Task: estimate the DFT-r2SCAN result for YRhPt2Si2 (P-3m1, trigonal).
Answer: cell volume V 99.72 Å³ and number of atoms in the cell 6

Task: estimate the DFT-r2SCAN result for ThCu2Zn9 (I4_1/amd, tetragonal).
Answer: cell volume V 720.5 Å³ and number of atoms in the cell 48

Task: estimate the DFT-r2SCAN result for cubic potassium hexachlorotellurate.
Answer: cell volume V 1045 Å³, number of atoms in the cell 36 and volume per atom 29.02 Å³

Task: estimate the DFT-PBEsol result for delta3-molybdenum mononitride.
Answer: cell volume V (Z = 8) 157.5 Å³

Q: What does LAK give for Tl2BiP2S7 (C2/c, monoclinic)?
A: The cell volume V (96 atoms) is 2677 Å³.

Task: estimate the r2SCAN+rVV10 result for NaLuTe2 (R-3m, rhombohedral).
Answer: cell volume V (hexagonal axes, Z = 3) 360.4 Å³ and volume per atom 30.03 Å³

Q: What does DFT-PBEsol give for BaSnWO6 (P312, trigonal)?
A: The cell volume V is 140.3 Å³ and the number of formula units Z is 1.

Task: estimate the DFT-PBE result for In2GaSe3 (Immm, orthorhombic).
Answer: cell volume V 295.6 Å³ and number of atoms in the cell 12